Task: estimate the r²SCAN result for NaCuMnSe2 (P21/m).
Answer: volume of the conventional unit cell 207.5 Å³, number of atoms in the cell 10 and volume per atom 20.75 Å³